According to LDA, ZnIn2S4 (P-42m) has a volume of the conventional unit cell (Z = 1) of 156.7 Å³. At the r²SCAN level, Sc4Ir2Au (R-3m) shows a volume of the conventional unit cell (hexagonal axes, Z = 3) of 403.9 Å³. According to PBE+U, Mn3CdO6 (Cmmm) has a volume of the conventional unit cell (20 atoms) of 228.2 Å³. At the PET-OMat-S (machine-learned potential) level, Zn3S2Se (P-4m2) shows a volume of the conventional unit cell (Z = 2) of 255.6 Å³ and a volume per atom of 21.30 Å³. According to PBEsol, KGaS2 (C2) has a volume of the conventional unit cell (Z = 4) of 480.0 Å³. According to r2SCAN+rVV10, Ca4SnAs4 (P-421c) has a volume of the conventional unit cell of 494.6 Å³, a number of formula units Z of 2 and a volume per atom of 27.48 Å³. According to r²SCAN, Hf3ZrN4 (Imm2) has a volume of the conventional unit cell of 186.4 Å³ and a number of formula units Z of 2. At the LDA level, Al2NP (P-4m2) shows a volume of the conventional unit cell (Z = 2) of 115.6 Å³ and a volume per atom of 14.45 Å³. At the SOGGA level, HfSe (P63/mmc) shows a volume of the conventional unit cell (4 atoms) of 73.66 Å³. At the r²SCAN level, Y2ZrCo9 (R-3m) shows a volume of the conventional unit cell (hexagonal axes, 36 atoms) of 510.1 Å³ and a volume per atom of 14.17 Å³. According to PBE, Mg3Sc2N4 (C2/c) has a volume of the conventional unit cell (Z = 4) of 459.9 Å³. At the PBEsol level, Nb2MoIn9 (Fmmm) shows a volume of the conventional unit cell (48 atoms) of 963.7 Å³.